DFT results

Formula; Space group; Theory; Result
ZnInGaTeSe3; P1; r²SCAN+rVV10; "electron DOS mass m_de 0.17 m0; CB effective density of states at 300 K 1.7e+18 cm⁻³; energy separation between the two lowest conduction bands 1.13 eV; m_h 0.57 m0; m_dh* 1.0 m0; effective density of states for holes at T = 300 K 2.7e+19 cm⁻³"
Cs2Ca(SeO3)2; R-3m; r2SCAN meta-GGA; "electron DOS mass m_de 7.6 m0; CB effective density of states at 300 K 5.2e+20 cm⁻³; energy separation between the two lowest conduction bands 0.20 eV; m_h 5.1 m0; m_dh* 16 m0; effective density of states for holes at T = 300 K 1.6e+21 cm⁻³"
cesium cerium telluride (CsCeTe2); R-3m; r²SCAN+rVV10; "electron DOS mass m_de 21 m0; CB effective density of states at 300 K 2.4e+21 cm⁻³; ΔE to next CB (same spin) 0.00 eV; m_dh* 26 m0; effective density of states for holes at T = 300 K 3.4e+21 cm⁻³; energy separation to the next valence band of the same spin 0.81 eV"
lead manganese chloride (Pb2MnCl6); P4_2/mnm; r²SCAN+U+rVV10; "electron DOS mass m_de 2.9 m0; CB effective density of states at 300 K 1.3e+20 cm⁻³; ΔE to next CB (same spin) 0.02 eV; m_h 2.9 m0; m_dh* 3.4 m0; effective density of states for holes at T = 300 K 1.6e+20 cm⁻³"
silver scandium hafnium sulfide (AgScHfS4); Imma; r2SCAN meta-GGA; "electron DOS mass m_de 0.41 m0; CB effective density of states at 300 K 6.6e+18 cm⁻³; energy separation between the two lowest conduction bands 0.10 eV; m_h 0.59 m0; m_dh* 0.75 m0; effective density of states for holes at T = 300 K 1.6e+19 cm⁻³"
lithium thallium protactinium selenide (LiTlPaSe3); P2_1/m; r²SCAN+rVV10; "electron DOS mass m_de 4.7 m0; CB effective density of states at 300 K 2.6e+20 cm⁻³; ΔE to next CB (same spin) 0.04 eV; m_dh* 20 m0; effective density of states for holes at T = 300 K 2.2e+21 cm⁻³; energy separation to the next valence band of the same spin 0.05 eV"
NaLi2CeCl6; R3; r²SCAN+U; "electron DOS mass m_de 42 m0; CB effective density of states at 300 K 6.8e+21 cm⁻³; ΔE to next CB (same spin) 0.00 eV; spin splitting between the conduction band edges 0.83 eV; m_dh* 29 m0; effective density of states for holes at T = 300 K 3.9e+21 cm⁻³"
Ca2Mn2O2SeS; Cm; r2SCAN meta-GGA; "electron DOS mass m_de 0.82 m0; CB effective density of states at 300 K 1.9e+19 cm⁻³; ΔE to next CB (same spin) 0.20 eV; m_h 3.2 m0; m_dh* 4.2 m0; effective density of states for holes at T = 300 K 2.2e+20 cm⁻³"
sodium thorium neptunium nitride (Na3Th2NpN6); C2/m; r2SCAN meta-GGA; "electron DOS mass m_de 19 m0; CB effective density of states at 300 K 2.1e+21 cm⁻³; energy separation between the two lowest conduction bands 0.36 eV; m_h 1.4 m0; m_dh* 2.8 m0; effective density of states for holes at T = 300 K 1.1e+20 cm⁻³"
Rb3NpSb2Te6; C2/m; r²SCAN+rVV10; "electron DOS mass m_de 1.0 m0; CB effective density of states at 300 K 2.6e+19 cm⁻³; ΔE to next CB (same spin) 0.13 eV; m_h 43 m0; m_dh* 13 m0; effective density of states for holes at T = 300 K 1.1e+21 cm⁻³"
C10H2N4O8Pb3; C2/c; r²SCAN+rVV10; "electron DOS mass m_de 3.4 m0; CB effective density of states at 300 K 1.6e+20 cm⁻³; energy separation between the two lowest conduction bands 0.00 eV; m_h 6.7 m0; m_dh* 8.5 m0; effective density of states for holes at T = 300 K 6.3e+20 cm⁻³"
Sr2GeSb2; P2_1/c; r²SCAN+rVV10; "electron DOS mass m_de 0.87 m0; CB effective density of states at 300 K 2.1e+19 cm⁻³; energy separation between the two lowest conduction bands 0.21 eV; m_h 0.82 m0; m_dh* 0.82 m0; effective density of states for holes at T = 300 K 1.9e+19 cm⁻³"
calcium titanium oxide (CaTi2O4); I4_1/a; r²SCAN+U; "electron DOS mass m_de 2.6 m0; CB effective density of states at 300 K 1e+20 cm⁻³; ΔE to next CB (same spin) 0.00 eV; m_h 33 m0; m_dh* 20 m0; effective density of states for holes at T = 300 K 2.2e+21 cm⁻³"
TlRu(PO4)2; R-3; r2SCAN meta-GGA; "electron DOS mass m_de 6.3 m0; CB effective density of states at 300 K 3.9e+20 cm⁻³; ΔE to next CB (same spin) 0.13 eV; m_h 2.6 m0; m_dh* 3.7 m0; effective density of states for holes at T = 300 K 1.8e+20 cm⁻³"
KLaS2; R-3m; r²SCAN+rVV10; "electron DOS mass m_de 1.6 m0; CB effective density of states at 300 K 5.2e+19 cm⁻³; energy separation between the two lowest conduction bands 1.15 eV; m_h 1.8 m0; m_dh* 3.1 m0; effective density of states for holes at T = 300 K 1.4e+20 cm⁻³"
Ti2CoRhBi2 intermetallic; Pm; r2SCAN meta-GGA; "electron DOS mass m_de 2.5 m0; CB effective density of states at 300 K 9.9e+19 cm⁻³; energy separation between the two lowest conduction bands 0.10 eV; m_h 1.2 m0; m_dh* 1.7 m0; effective density of states for holes at T = 300 K 5.4e+19 cm⁻³"
C10H40Mn2N10S6Sn2; P-1; r²SCAN+rVV10; "electron DOS mass m_de 6.7 m0; CB effective density of states at 300 K 4.3e+20 cm⁻³; ΔE to next CB (same spin) 0.04 eV; m_dh* 22 m0; effective density of states for holes at T = 300 K 2.6e+21 cm⁻³; energy separation to the next valence band of the same spin 0.00 eV"